Calculated properties

Ba3AgN (Pm-3m), (110) surface | DFT-PBEsol | surface energy γ 0.24 J/m2
Pd5Ag (P4/mmm), (101) surface, 10.7 Å film | DFT-HSE06 | calculated band gap 0.00 eV
wurtzite GaN (P63mc), C on N's site next to a vacancy of Ga | DFT-HSE06 (remark: C_N–v_Ga(+4) can rearrange into a lower defect; C_N–v_Ga can rearrange into a lower defect) | magnetic moment (q = +4) 0 Bohr magnetons
SrMgGe2O6 (C2/c), holes | r2SCAN with spin–orbit coupling (remark: The holes are so heavy that they may hop rather than move in bands, which the calculation assumes) | thermopower at 300 K for a doping level of 1e+18 cm⁻³ 777 uV/K | thermopower at 300 K for a doping level of 1e+19 cm⁻³ 579 uV/K | thermopower at 300 K for a doping level of 1e+20 cm⁻³ 380 uV/K | thermopower at 300 K for a doping level of 1e+21 cm⁻³ 179 uV/K
CrNiPt14 (P4/mmm) | DFT-r2SCAN | Cr 3d contribution to N(E_F) in states per eV per Cr atom 1.58 | Ni 3d contribution to N(E_F) in states per eV per Ni atom 1.35 | Pt 5d contribution to N(E_F) in states per eV per Pt atom 1.26
BaNiGa (P21/c) | DFT-r2SCAN | V_zz at the Ba nucleus -4.38 ×10²¹ V/m² | EFG asymmetry (Ba) 0.89 | Ba quadrupolar coupling magnitude 25.0 MHz | highest nuclear quadrupole resonance frequency of barium 14.0 MHz | V_zz at the Ni nucleus 3.96 ×10²¹ V/m² | EFG asymmetry (Ni) 0.47
CuFeO3 (R-3) | r2SCAN+U (remark: without scattering by spins) | BTE-calculated LTC along the a axis at 300 K using r2SCAN+U 14.62 W/m-K | κ_lat,b (300 K, BTE, r²SCAN+U) 14.62 W/m-K | lattice thermal conductivity along the c axis at 300 K (BTE, r2SCAN+U) 16.37 W/m-K | largest principal value of the r2SCAN+U BTE lattice thermal conductivity tensor at 300 K 16.37 W/m-K | orientation-averaged κ_ph at 300 K with all elements monoisotopic (Boltzmann transport, r2SCAN with a Hubbard U correction) 15.30 W/m-K
HfPt7(100) surface (I4/mmm), 3.9-Å-thick slab | r2SCAN+SOC | workfunction 5.29 eV
BaLa2HfO6 (R3), same cell size and shape as SrLa2HfO6 | DFT-PBEsol (remark: without LO-TO splitting) | maximum zone-center phonon frequency (no LO-TO splitting) 637 cm⁻¹
AuAs2 (C2/c) | DFT-r2SCAN | ρλ along the worst axis 46.2 ×10⁻¹⁶ Ω m²
Zr5Cr (Cmmm) | DFT-PBEsol (remark: doubtful: it relaxed to a cell whose proportions differ from the given one's by over 8%) | calculated band gap 0.00 eV
AuIrF6 (P-1) | r2SCAN+rVV10 | calculated band gap 0.46 eV
Na2CaCeTe4 (P2/m) | r2SCAN+rVV10 | tellurium 5p band centre (filled states only, valence band top at zero) -1.31 eV
Sr3Cr2ZrO9 (C2) | r2SCAN+U | dE_g/dP -0.6 meV/GPa | calculated bandgap volume deformation potential α_V 0.11 eV | calculated derivative of the smallest direct gap with respect to ln V 0.06 eV | d(log moment)/d(log volume) 0.49 | B 175 GPa
Sr3Si2B6O16 (P-1), holes | HSE06 with spin–orbit coupling (remark: The holes are so heavy that they may hop rather than move in bands, which the calculation assumes) | (S²σ/τ)_max at T = 300 K 8.6 ×10¹⁰ W/(m K² s) | (S²σ/τ)_max at T = 600 K 9.6 ×10¹⁰ W/(m K² s) | (S²σ/τ)_max at T = 900 K 8.7 ×10¹⁰ W/(m K² s)
Ba3In2(PO4)4 (P21/c) | DFT-r2SCAN | heat capacity per unit mass at constant volume and 298 K 0.420 J/(g K)
Ca2Zn3Ga4Sn (P-4m2) | DFT-r2SCAN | D(E_F) with spin-orbit interaction 0.19 per eV per atom
SrPt4Ga6 (P-6m2) | DFT-r2SCAN | average volume of strontium atoms by Bader partitioning 17.6 Å^3 | average volume of platinum atoms by Bader partitioning 22.7 Å^3 | average volume of gallium atoms by Bader partitioning 13.8 Å^3
Mg5Pt4In (P4/mmm) | DFT-r2SCAN | spectral extent of optical hyperbolicity 0.00 eV | average interband contribution to Im(ε) in the 800–2500 nm range 47
ZnCr2O(PO4)2 (Pnma) | r2SCAN+U | energy above the hull (EAH) 49 meV/atom | crystallographic density D_x 4.02 g/cm³
InAl5P5Sb (Cm) | GFN1-xTB (tight binding) | frequency of the lowest Γ-point optical mode (negative values denote imaginary frequencies) 32.68 cm⁻¹
Mo4Co3 (P6/mmm) | DFT-r2SCAN | Mo 4d contribution to N(E_F) in states per eV per Mo atom 0.65 | Co 3d contribution to N(E_F) in states per eV per Co atom 0.69
AgAs2O6 (C2/m) | DFT-r2SCAN | mean Bader charge on silver atoms 1.18 e | mean Bader charge on arsenic atoms 2.87 e | mean Bader charge on oxygen atoms -1.15 e
TaMo (P21/m) | DFT-r2SCAN | interband imaginary permittivity ε″ at 3 eV 22 | interband imaginary permittivity ε″ at 5 eV 19